{"formula": "Ca3Tb2PuN6", "sg": "C2/m", "xc": "r2SCAN meta-GGA", "remark": "4f levels left out", "energy above the convex hull [meV/atom]": 4, "calculated density [g/cc]": 7.19, "total magnetic moment without the 4f contribution [μB per formula unit]": 2}
{"formula": "Li2PtS2", "sg": "Immm", "xc": "r2SCAN meta-GGA", "energy above the convex hull [meV/atom]": 57, "energy of cohesion [eV atom⁻¹]": 4.02, "calculated density [g/cc]": 5.41, "SOC-corrected formation energy [eV atom⁻¹]": -1.057}
{"formula": "NaSn2IBr4", "sg": "C2/m", "xc": "r2SCAN+rVV10", "energy above the convex hull [meV/atom]": 30, "energy of cohesion [eV atom⁻¹]": 2.92, "calculated density [g/cc]": 4.84, "SOC-corrected formation energy [eV atom⁻¹]": -0.979}
{"formula": "SnGe2O6", "sg": "C2/c", "xc": "r2SCAN meta-GGA", "energy above the convex hull [meV/atom]": 78, "energy of cohesion [eV atom⁻¹]": 4.88, "calculated density [g/cc]": 5.00, "SOC-corrected formation energy [eV atom⁻¹]": -1.754}